Simulation summary

[DFT-r2SCAN] SrCo3As2 (P-1): energy above hull = 95 meV/atom, cohesive energy = 4.03 eV/atom, states at Fermi level = 0.43 per eV per atom, unenhanced Sommerfeld coefficient = 6.12 mJ/(mol K²), density = 6.67 g/cm³
[DFT-r2SCAN] SrMgGe (#189): energy above hull = 52 meV/atom, cohesive energy = 3.05 eV/atom, states at Fermi level = 0.015 per eV per atom, unenhanced Sommerfeld coefficient = 0.09 mJ/(mol K²), density = 3.95 g/cm³
[r²SCAN+rVV10] HfSnBi (#129): energy above hull = 24 meV/atom, cohesive energy = 4.50 eV/atom, states at Fermi level = 0.42 per eV per atom, unenhanced Sommerfeld coefficient = 2.94 mJ/(mol K²), density = 11.51 g/cm³, formation energy with spin-orbit coupling = -0.274 eV/atom
[DFT-r2SCAN] HfTi2NiIr2Al3 (#38): energy above hull = 31 meV/atom, cohesive energy = 5.90 eV/atom, states at Fermi level = 0.16 per eV per atom, unenhanced Sommerfeld coefficient = 3.33 mJ/(mol K²), density = 9.63 g/cm³, formation energy with spin-orbit coupling = -0.858 eV/atom
[DFT-r2SCAN] Ba2Pd4CuGa3 (#115): energy above hull = 74 meV/atom, cohesive energy = 3.89 eV/atom, states at Fermi level = 0.49 per eV per atom, unenhanced Sommerfeld coefficient = 11.5 mJ/(mol K²), density = 7.74 g/cm³
[r²SCAN+rVV10] IrHCl6 (#12): energy above hull = 40 meV/atom, cohesive energy = 2.78 eV/atom, states at Fermi level = 0.48 per eV per atom, unenhanced Sommerfeld coefficient = 9.04 mJ/(mol K²), density = 3.91 g/cm³, formation energy with spin-orbit coupling = -0.574 eV/atom
[DFT-r2SCAN] LaIrIn4Ga (#123): energy above hull = 54 meV/atom, cohesive energy = 3.86 eV/atom, states at Fermi level = 0.32 per eV per atom, unenhanced Sommerfeld coefficient = 5.32 mJ/(mol K²), density = 8.70 g/cm³, formation energy with spin-orbit coupling = -0.503 eV/atom
[r²SCAN+rVV10] La4As3Se (#13): energy above hull = 0.0 meV/atom, cohesive energy = 5.59 eV/atom, states at Fermi level = 0.27 per eV per atom, unenhanced Sommerfeld coefficient = 5.12 mJ/(mol K²), density = 6.13 g/cm³